{"compound": "Ba2TiPoO6", "space_group": "Fm-3m", "method": "r2SCAN", "ΔE_f [eV per atom]": -2.7}